First-principles data

orthorhombic Cl3 Hf1 N3 Ti2 [No. 41], non-spin-polarized
functional: r2SCAN+rVV10
mass per unit volume: 4.19 g/cm³
energy of cohesion: 5.83 eV atom⁻¹

hexagonal B4 Co6 Ni3 U6 [No. 191]
functional: DFT (r2SCAN)
mass per unit volume: 13.51 g/cm³
energy of cohesion: 5.47 eV atom⁻¹
N(E_F): 0.734 per eV per atom

monoclinic F7 I1 Mn1 [No. 12]
functional: DFT (r2SCAN)
mass per unit volume: 3.89 g/cm³
energy relative to competing phases: 163 meV per atom
energy of cohesion: 3.18 eV atom⁻¹

cubic Ir2 Li1 V1 [No. 225]
functional: DFT (r2SCAN)
mass per unit volume: 14.44 g/cm³
energy of cohesion: 5.68 eV atom⁻¹
N(E_F): 0.10 per eV per atom

In2PN [P-4m2]
functional: DFT-PBEsol
mass per unit volume: 5.719 g/cm³
average nearest-neighbour interatomic distance: 2.290 Å
lattice parameter along the a axis: 3.840 Å
lattice parameter c: 5.407 Å
average distance from the N site to its 4 nearest neighbors: 2.225 Å

rhombohedral dibismuth tritelluride
functional: r2SCAN+rVV10
mass per unit volume: 7.59 g/cm³
energy relative to competing phases: -64 meV per atom
energy of cohesion: 2.79 eV atom⁻¹
experiment: density 7.74 g/cm³ (tellurobismuthite), cohesive energy 2.34 eV per atom (heats of formation)

trigonal Y2O2Se (yttrium oxyselenide) [No. 164]
functional: DFT (r2SCAN)
mass per unit volume: 5.54 g/cm³
energy relative to competing phases: -86 meV per atom
energy of cohesion: 6.70 eV atom⁻¹

CeMg2Si2-type BaPd2As2
functional: DFT (r2SCAN)
mass per unit volume: 7.45 g/cm³
energy relative to competing phases: -13 meV per atom
energy of cohesion: 4.05 eV atom⁻¹
N(E_F): 0.25 per eV per atom

orthorhombic Lu2 Mo1 O7 V1 [No. 74]
functional: r2SCAN+U
mass per unit volume: 7.95 g/cm³
energy relative to competing phases: 31 meV per atom
N(E_F): 0.02 per eV per atom

cubic barium dichloride
functional: r2SCAN0
mass per unit volume: 3.52 g/cm³
experiment: BaCl2 (Pnma): density 3.9 g/cm³ (given as relative density)

rhombohedral Rh2 Si3 Te3 [No. 148]
functional: r2SCAN+rVV10
mass per unit volume: 6.54 g/cm³
energy relative to competing phases: 41 meV per atom
energy of cohesion: 4.62 eV atom⁻¹

orthorhombic Al1 As2 K2 Li1 [No. 59]
functional: r2SCAN+rVV10
mass per unit volume: 2.73 g/cm³
energy of cohesion: 2.89 eV atom⁻¹

cubic LaBi (lanthanum monobismuthide) [No. 225]
functional: DFT-PBEsol
mass per unit volume: 8.20 g/cm³
N(E_F): 0.14 per eV per atom

tetragonal K1 Rh2 S2 [No. 139]
functional: DFT (r2SCAN)
mass per unit volume: 5.15 g/cm³
energy relative to competing phases: 151 meV per atom
energy of cohesion: 4.12 eV atom⁻¹
N(E_F): 0.74 per eV per atom

alpha-Ga4GeO8
functional: DFT-PBE
mass per unit volume: 5.41 g/cm³
energy relative to competing phases: -6 meV per atom
energy of cohesion: 4.79 eV atom⁻¹

tetragonal Cl2 F2 Re1 [No. 139]
functional: r2SCAN+rVV10
mass per unit volume: 4.45 g/cm³
energy relative to competing phases: 149 meV per atom
energy of cohesion: 3.92 eV atom⁻¹